First-principles data

DFT-r2SCAN gives ordered InAs0.25P0.75 in Amm2, no. 38 a density of 4.93 g/cm³, an energy above competing phases of 5 meV/atom and a cohesive energy of 3.20 eV/atom.
rev-vdW-DF2 gives WSiP3 in P63/mmc, no. 194 a density of 5.63 g/cm³ and an energy above competing phases of 15 meV/atom.
DFT-r2SCAN gives SrBiMn2O6 in I4mm, no. 107 a density of 7.19 g/cm³, an energy above competing phases of 21 meV/atom, a cohesive energy of 4.91 eV/atom and a states at Fermi level of 0.10 per eV per atom.
r2SCAN+rVV10 gives glassy Ge11Si6Te39Se44 (remark: a learned potential made the glass) a density of 4.686 g/cm³, a Young's modulus of 15.0 GPa, a mean coordination of 2.38, a mean bond length of 2.507 Å and a formation energy of -0.0805 eV/atom.